First-principles data

When SrZnGe (space group P6₃/mmc) is calculated with DFT (PBE), the ρ is 4.99 g cm⁻³, the E_coh per atom is 2.69 eV/atom and the DOS(EF) is 0.18 per eV per atom.
When Zr₂FeB₃ (space group P6₃/mmc) is calculated with r2SCAN meta-GGA, the ρ is 5.77 g cm⁻³, the energy above the convex hull of competing phases is 850 meV atom⁻¹, the E_coh per atom is 5.77 eV/atom and the DOS(EF) is 0.48 per eV per atom.
We ran r2SCAN+D4 on PBr₅ (phosphorus(V) bromide) (space group P-43m) and found that its ρ is 3.25 g cm⁻³ and its energy above the convex hull of competing phases is -36 meV atom⁻¹. When PBr5 (orthorhombic, Pbcm) is measured, the density is 3.46 g/cm³ (293 K).
We ran r2SCAN meta-GGA on half-Heusler TaRuSb and found that its ρ is 11.51 g cm⁻³, its energy above the convex hull of competing phases is -134 meV atom⁻¹ and its E_coh per atom is 6.06 eV/atom.
When rock-salt YSb (space group Fm-3m) is calculated with r2SCAN+rVV10, the ρ is 5.92 g cm⁻³, the energy above the convex hull of competing phases is -293 meV atom⁻¹, the E_coh per atom is 4.97 eV/atom and the DOS(EF) is 0.11 per eV per atom. Experiment gives it a density of 5.97 g/cm³ (cubic) and a cohesive energy of 911 kJ/mol (heats of formation).
We ran r2SCAN meta-GGA on Tl₃Bi₃Te₂Se₄ (space group P-3m1) and found that its ρ is 7.86 g cm⁻³, its energy above the convex hull of competing phases is 9 meV atom⁻¹ and its E_coh per atom is 2.76 eV/atom.
We ran DFT (PBE) on TbFeSi₂ (space group Cmcm) and found that its ρ is 6.81 g cm⁻³, its energy above the convex hull of competing phases is 44 meV atom⁻¹ and its DOS(EF) is 0.65 per eV per atom.
When ZrSiC₂ (space group P6₃mc) is calculated with r2SCAN meta-GGA, the ρ is 4.444 g cm⁻³, the average nearest-neighbor distance ⟨dNN⟩ is 1.954 angstrom, the a-axis length is 3.374 angstrom, the length of lattice vector c is 10.87 angstrom and the average Zr-site bond length (4 nearest neighbors) is 2.144 angstrom.